Compound & Space group & Functional & V/N [Å³/atom] \\
\hline
tetragonal PdPt₅ & P4/mmm & r2SCAN meta-GGA & 15.2 \\